DFT results

Conduction-band electrons in Ag1 Ge1 O5 Sb1 [C2/c] was studied in r2SCAN with spin–orbit coupling (remark: The undoped crystal's own electrons and holes change the coefficient by 10 μV/K or more up to 10¹⁸ per cm³ at 900 K, and the second set's often at heavier doping and lower temperature too. Those values hang on the gap, and on giving electrons and holes the same relaxation time. r2SCAN usually makes a gap too narrow. HSE06 gives these bands a gap of 2.05 eV), where its thermoelectric power at 600 K and a carrier density of 1e+18 cm⁻³ equals -435 uV/K, its thermoelectric power at 600 K and a carrier density of 1e+19 cm⁻³ equals -242 uV/K and its thermoelectric power at 600 K and a carrier density of 1e+20 cm⁻³ equals -86 uV/K. Within r2SCAN with spin–orbit coupling, electrons in SnGe7Te8 [R3m] (remark: The undoped crystal's own electrons and holes change the coefficient by 10 μV/K or more up to 10¹⁹ per cm³ at 600 K and up to 10¹⁹ at 900 K, and the second set's often at heavier doping and lower temperature too. Those values, of which some even have their sign reversed, hang on the gap, and on giving electrons and holes the same relaxation time. r2SCAN usually makes a gap too narrow. HSE06 gives these bands a gap of 0.53 eV) is found to have a thermoelectric power at 600 K and a carrier density of 1e+18 cm⁻³ of -169 uV/K, a thermoelectric power at 600 K and a carrier density of 1e+19 cm⁻³ of -340 uV/K, a thermoelectric power at 600 K and a carrier density of 1e+20 cm⁻³ of -193 uV/K and a thermoelectric power at 600 K and a carrier density of 1e+21 cm⁻³ of -114 uV/K. Within r2SCAN with spin–orbit coupling, electrons in CaBi2O6 [P-31m] is found to have a thermoelectric power at 600 K and a carrier density of 1e+18 cm⁻³ of -463 uV/K, a thermoelectric power at 600 K and a carrier density of 1e+19 cm⁻³ of -269 uV/K and a thermoelectric power at 600 K and a carrier density of 1e+20 cm⁻³ of -105 uV/K. Within r2SCAN with spin–orbit coupling, conduction-band electrons in As1 Cu3 O4 [I-42m] (remark: The undoped crystal's own electrons and holes change the coefficient by 10 μV/K or more up to 10²⁰ per cm³ at 300 K, up to 10²¹ at 600 K and up to 10²¹ at 900 K, and the second set's often at heavier doping and lower temperature too. Those values hang on the overlap, and on giving electrons and holes the same relaxation time. r2SCAN can close a real gap. HSE06 gives these bands a gap of 0.39 eV) is found to have a thermoelectric power at 600 K and a carrier density of 1e+18 cm⁻³ of -49 uV/K, a thermoelectric power at 600 K and a carrier density of 1e+19 cm⁻³ of -49 uV/K, a thermoelectric power at 600 K and a carrier density of 1e+20 cm⁻³ of -51 uV/K and a thermoelectric power at 600 K and a carrier density of 1e+21 cm⁻³ of -54 uV/K. Valence-band holes in B2 Ga1 Li3 O6 [P-1] was studied in r2SCAN with spin–orbit coupling (remark: The holes are so heavy that they may hop rather than move in bands, which the calculation assumes), where its thermoelectric power at 600 K and a carrier density of 1e+18 cm⁻³ equals 782 uV/K, its thermoelectric power at 600 K and a carrier density of 1e+19 cm⁻³ equals 584 uV/K, its thermoelectric power at 600 K and a carrier density of 1e+20 cm⁻³ equals 386 uV/K and its thermoelectric power at 600 K and a carrier density of 1e+21 cm⁻³ equals 185 uV/K. Conduction-band electrons in Ga4 Li1 Y1 [P-6m2] was studied in r2SCAN with spin–orbit coupling (remark: The undoped crystal's own electrons and holes change the coefficient by 10 μV/K or more up to 10²⁰ per cm³ at 300 K, up to 10²¹ at 600 K and up to 10²¹ at 900 K, and the second set's often at heavier doping and lower temperature too. Those values hang on the overlap, and on giving electrons and holes the same relaxation time. r2SCAN can close a real gap. HSE06 gives these bands no gap), where its thermoelectric power at 600 K and a carrier density of 1e+18 cm⁻³ equals -26 uV/K, its thermoelectric power at 600 K and a carrier density of 1e+19 cm⁻³ equals -27 uV/K, its thermoelectric power at 600 K and a carrier density of 1e+20 cm⁻³ equals -31 uV/K and its thermoelectric power at 600 K and a carrier density of 1e+21 cm⁻³ equals -55 uV/K. Within r2SCAN with spin–orbit coupling, valence-band holes in As1 Ca4 N1 Se1 [I4mm] is found to have a thermoelectric power at 600 K and a carrier density of 1e+18 cm⁻³ of 580 uV/K, a thermoelectric power at 600 K and a carrier density of 1e+19 cm⁻³ of 384 uV/K, a thermoelectric power at 600 K and a carrier density of 1e+20 cm⁻³ of 203 uV/K and a thermoelectric power at 600 K and a carrier density of 1e+21 cm⁻³ of 77 uV/K. Within r2SCAN with spin–orbit coupling, valence-band holes in Ba4 Hf3 S10 [I4/mmm] (remark: The undoped crystal's own electrons and holes change the coefficient by 10 μV/K or more up to 10¹⁹ per cm³ at 900 K, and the second set's often at heavier doping and lower temperature too. Those values hang on the gap, and on giving electrons and holes the same relaxation time. r2SCAN usually makes a gap too narrow. HSE06 gives these bands a gap of 1.43 eV) is found to have a thermoelectric power at 600 K and a carrier density of 1e+18 cm⁻³ of 737 uV/K, a thermoelectric power at 600 K and a carrier density of 1e+19 cm⁻³ of 540 uV/K, a thermoelectric power at 600 K and a carrier density of 1e+20 cm⁻³ of 343 uV/K and a thermoelectric power at 600 K and a carrier density of 1e+21 cm⁻³ of 149 uV/K. Within HSE06 with spin–orbit coupling, conduction-band electrons in P-AuBr is found to have a thermoelectric power at 600 K and a carrier density of 1e+18 cm⁻³ of -621 uV/K, a thermoelectric power at 600 K and a carrier density of 1e+19 cm⁻³ of -426 uV/K, a thermoelectric power at 600 K and a carrier density of 1e+20 cm⁻³ of -251 uV/K and a thermoelectric power at 600 K and a carrier density of 1e+21 cm⁻³ of -123 uV/K. Valence-band holes in tetragonal LaOF was studied in r2SCAN with spin–orbit coupling, where its thermoelectric power at 600 K and a carrier density of 1e+18 cm⁻³ equals 832 uV/K, its thermoelectric power at 600 K and a carrier density of 1e+19 cm⁻³ equals 634 uV/K, its thermoelectric power at 600 K and a carrier density of 1e+20 cm⁻³ equals 435 uV/K and its thermoelectric power at 600 K and a carrier density of 1e+21 cm⁻³ equals 238 uV/K. Within r2SCAN with spin–orbit coupling, holes in Ta2O5 [Pbam] (remark: The holes are so heavy that they may hop rather than move in bands, which the calculation assumes) is found to have a thermoelectric power at 600 K and a carrier density of 1e+18 cm⁻³ of 797 uV/K, a thermoelectric power at 600 K and a carrier density of 1e+19 cm⁻³ of 599 uV/K, a thermoelectric power at 600 K and a carrier density of 1e+20 cm⁻³ of 401 uV/K and a thermoelectric power at 600 K and a carrier density of 1e+21 cm⁻³ of 206 uV/K. Within r2SCAN with spin–orbit coupling, holes in Cd3TeO6 [R-3] (remark: The undoped crystal's own electrons and holes change the coefficient by 10 μV/K or more up to 10¹⁸ per cm³ at 900 K, and the second set's often at heavier doping and lower temperature too. Those values hang on the gap, and on giving electrons and holes the same relaxation time. r2SCAN usually makes a gap too narrow. HSE06 gives these bands a gap of 2.44 eV) is found to have a thermoelectric power at 600 K and a carrier density of 1e+18 cm⁻³ of 824 uV/K, a thermoelectric power at 600 K and a carrier density of 1e+19 cm⁻³ of 625 uV/K, a thermoelectric power at 600 K and a carrier density of 1e+20 cm⁻³ of 427 uV/K and a thermoelectric power at 600 K and a carrier density of 1e+21 cm⁻³ of 229 uV/K.